DFT results

Ge$_2$InSbTe$_5$ in P3m1 by rev-vdW-DF2 -> cell volume 280.6 Å³, number of formula units Z 1, volume per atom 31.18 Å³
Ta3Ru in Fm-3m by OFR2 -> cell volume V (16 atoms) 262.8 Å³, volume per atom 16.43 Å³
BaAgIBr$_2$ in C2/m by DFT (PBEsol) -> unit-cell volume 695.5 Å³, number of formula units Z 4
Ba3Ti2O7 in I4/mmm by DFT (r2SCAN) -> unit cell volume 342.2 Å³, number of formula units Z 2
HgBiAs in R3m by DFT (PBEsol) -> volume of the unit cell (hexagonal axes) 245.5 Å³, number of atoms in the cell 9
Ru$_3$OsTe$_4$Se$_4$ in C2/m by DFT (r2SCAN) -> unit cell volume 504.8 Å³, number of formula units Z 2, volume per atom 21.03 Å³
Sb4SeS2Te3 in Cm by DFT (PBEsol) -> unit cell volume 561.7 Å³, number of formula units Z 2
HfWS4 in P-4m2 by PET-OMat-S (machine-learned potential) -> cell volume 113.6 Å³, number of formula units Z 1, volume per atom 18.93 Å³
CaSrNF in R3m by vdW-DF-cx -> volume of the conventional unit cell (hexagonal axes, Z = 3) 203.8 Å³, volume per atom 16.99 Å³
GeO$_2$ (germanium(IV) oxide) in I$\bar{4}$m2 by DFT (r2SCAN) -> volume of the conventional unit cell 410.6 Å³, number of formula units Z 8, volume per atom 17.11 Å³
GaAl4N5 in R3m by DFT (PBE) -> unit cell volume (hexagonal axes, 30 atoms) 327.1 Å³, volume per atom 10.90 Å³
hawleyite (cadmium monosulfide) by PET-OMat-S (machine-learned potential) -> unit cell volume (Z = 4) 209.2 Å³